Calculated properties

Sn2SSe3 (P3m1) by LDA => volume of the conventional unit cell 143.0 Å³, number of formula units Z 1, volume per atom 23.83 Å³
orthorhombic Fr3CsPt2H4 (Amm2, orthorhombic) by PBEsol => cell volume V 514.6 Å³, number of formula units Z 2
tetragonal Ca4ScGa5 (P4/mmm, tetragonal) by r²SCAN => volume of the unit cell (10 atoms) 230.1 Å³, volume per atom 23.01 Å³
monoclinic Ga2AlAs3 (Pm, monoclinic) by PET-OMat-S (machine-learned potential) => unit cell volume 284.7 Å³, number of formula units Z 2, volume per atom 23.73 Å³